{"formula": "CrFCl2", "sg": "Immm", "xc": "HSE12", "remark": "other calculations of this phase find no net moment", "total spin moment [μB/formula unit]": 3.0}
{"formula": "NaThCoH6", "sg": "F-43m", "xc": "r²SCAN", "total spin moment [μB/formula unit]": 0.00}
{"formula": "Na2ReO4", "sg": "I4/mmm", "xc": "r²SCAN", "total spin moment [μB/formula unit]": 0.00}
{"formula": "Sb2IrCoO6", "sg": "P4mm", "xc": "HSE06", "remark": "another spin order may be lower", "total spin moment [μB/formula unit]": 1.04}
{"formula": "Cr2WCo5", "sg": "Cmmm", "xc": "AM05", "total spin moment [μB/formula unit]": 0.00}
{"formula": "BiCrGeO5", "sg": "Pnnm", "xc": "r²SCAN+U+rVV10", "total spin moment [μB/formula unit]": 0.00}
{"formula": "Li2RuVO6", "sg": "R3", "xc": "r²SCAN+rVV10", "total spin moment [μB/formula unit]": 0.00}
{"formula": "SrSc2O2", "sg": "P4/mmm", "xc": "r²SCAN", "total spin moment [μB/formula unit]": 0.00}